Calculated properties

[r²SCAN+rVV10 with HSE06 band edges] Rb2PtCl6 (rubidium hexachloroplatinate) (space group Fm-3m), Ni-on-Pt substitution (Ni(Pt)), in the growth that favours it most (remark: further charges may be stable): midgap formation energy = 1.75 eV
[r²SCAN with HSE06 band edges] Al4CaS7 (space group Pmn21), Tb-on-Ca substitution (Tb(Ca)), in the growth that favours it most: midgap formation energy = 0.21 eV
[r²SCAN+rVV10 with HSE06 band edges] CsSmSiS₄ (space group P2₁2₁2₁, No. 19), Co at the Sm position, in the growth that favours it most: midgap formation energy = 1.25 eV
[r²SCAN with HSE06 band edges] CdGaPS (space group R3m), Cd vacancy (V(Cd)), in the growth that favours it most (remark: further charges may be stable): midgap formation energy = 1.61 eV
[r²SCAN with HSE06 band edges] stannite Cu2CdSnSe4 (space group I-42m), Sn on Cu's site, in the growth that favours it most (remark: further charges may be stable): midgap formation energy = 1.22 eV
[r²SCAN with HSE06 band edges] Ga2Ge2O8Sr (space group P21/c), F-on-O substitution (F(O)), site 4e at 0.42 0.2 0.58, in the growth that favours it most: midgap formation energy = 0.64 eV
[r²SCAN with HSE06 band edges] ZnSnF6 (zinc hexafluorostannate) (space group R-3), O-on-F substitution (O(F)), in the growth that favours it most: midgap formation energy = 1.96 eV
[r²SCAN with HSE06 band edges] Ag2S4SiZn (space group Pmn21), S vacancy (V(S)), site 2a at 0 0.39 0.85, in the growth that favours it most: midgap formation energy = 1.68 eV
[r²SCAN with HSE06 band edges] NaCl-type cadmium sulfide, Ho-on-Cd substitution (Ho(Cd)), in the growth that favours it most (remark: Its formation energy is below zero at every Fermi level, so either the crystal takes up this defect in bulk, or a competing phase that would limit it isn't listed): midgap formation energy = -0.93 eV
[r²SCAN with HSE06 band edges] Bi₂Al₄O₉ (space group Pbam, No. 55), Bi on the Al site, site 4e at 0 0 0.26, in the growth that favours it most (remark: further charges may be stable): midgap formation energy = 2.99 eV
[r²SCAN+rVV10 with HSE06 band edges] Al4SbAs3 (space group P-43m), Ho on Al's site, in the growth that favours it most: midgap formation energy = 2.04 eV
[r²SCAN with HSE06 band edges] As26Ga27N (space group P1), Mg-on-Ga substitution (Mg(Ga)), site 1a at 0.7 0.38 0.38, in the growth that favours it most: midgap formation energy = 0.00 eV
[r²SCAN with HSE06 band edges] IrV3O9 (space group C2/c), Ir vacancy, in the growth that favours it most (remark: further charges may be stable): midgap formation energy = 2.90 eV
[r²SCAN+rVV10 with HSE06 band edges] HgIn4P4S (space group R3m), C-on-P substitution (C(P)), site 3a at 0 0 0.25, in the growth that favours it most: midgap formation energy = 3.02 eV
[r²SCAN+rVV10 with HSE06 band edges] ordered AgGaTe0.5Se1.5 (space group C2), Ag vacancy (V(Ag)), in the growth that favours it most: midgap formation energy = 0.14 eV
[r²SCAN with HSE06 band edges] Ba2ScO3F (space group I4mm), interstitial H, in the growth that favours it most: midgap formation energy = 1.45 eV
[r²SCAN with HSE06 band edges] wurtzite-stannite copper cadmium germanium selenide, Cu vacancy (V(Cu)), in the growth that favours it most: midgap formation energy = 0.21 eV
[r²SCAN+rVV10 with HSE06 band edges] wurtzite indium antimonide, Mg-on-In substitution (Mg(In)), in the growth that favours it most: midgap formation energy = 0.34 eV
[r²SCAN+rVV10 with HSE06 band edges] AgCuSiTe4Zn (space group I-4), F-on-Te substitution (F(Te)), in the growth that favours it most: midgap formation energy = 2.06 eV
[r²SCAN with HSE06 band edges] Cu2CdSnSe2S2 (space group Fmm2), S vacancy, in the growth that favours it most (remark: further charges may be stable): midgap formation energy = 1.10 eV
[r²SCAN with HSE06 band edges] wollastonite-type calcium metagermanate, native Ge interstitial (Ge(i)), in the growth that favours it most (remark: further charges may be stable): midgap formation energy = 0.85 eV
[r²SCAN with HSE06 band edges] YAg2GaS4 (space group P1), Si on Ga's site, site 1a at 0.97 0.58 0.57, in the growth that favours it most: midgap formation energy = 0.38 eV
[r²SCAN+rVV10 with HSE06 band edges] SSb2Te2 (space group R-3m), N-on-Te substitution (N(Te)), in the growth that favours it most: midgap formation energy = 2.53 eV
[r²SCAN with HSE06 band edges] orthorhombic arsenic pentoxide, As vacancy (V(As)), site 4a at 0.12 0.65 0.9, in equilibrium with the phases into which the crystal would decompose (remark: further charges may be stable): midgap formation energy = 8.39 eV
[r²SCAN+rVV10 with HSE06 band edges] ordered CdTe0.25Se0.25S0.5 (space group I-42m), F-on-S substitution (F(S)), in the growth that favours it most (remark: further charges may be stable): midgap formation energy = 0.62 eV
[r²SCAN+rVV10 with HSE06 band edges] beta-TeO2 (space group Pbca), Sn on Te's site, in the growth that favours it most (remark: further charges may be stable): midgap formation energy = 2.01 eV
[r²SCAN+rVV10 with HSE06 band edges] C10H12CdN4O4 (space group P-1), O vacancy, site 2i at 0.13 0.29 0.89, in equilibrium with the phases into which the crystal would decompose: midgap formation energy = 2.07 eV
[r²SCAN with HSE06 band edges] NaO2Pr (space group I41/amd), Mg-on-Na substitution (Mg(Na)), in the growth that favours it most (remark: further charges may be stable): midgap formation energy = -0.03 eV
[r²SCAN+rVV10 with HSE06 band edges] ordered ZnTe0.5Se0.5 (space group Cm), Ni-on-Zn substitution (Ni(Zn)), site 2a at 0.24 0 0.75, in the growth that favours it most: midgap formation energy = 0.76 eV
[r²SCAN with HSE06 band edges] NaO4RhZr (space group Imma), interstitial H atom (H(i)), in the growth that favours it most: midgap formation energy = 0.79 eV
[r²SCAN+rVV10 with HSE06 band edges] Cu2MgSnTe4 (space group I-4), Sn on the Mg site (Sn(Mg)), in the growth that favours it most (remark: further charges may be stable): midgap formation energy = 0.77 eV
[r²SCAN with HSE06 band edges] CaGeO5Si (space group C2/c), Ca on the Ge site (Ca(Ge)), in the growth that favours it most: midgap formation energy = 3.13 eV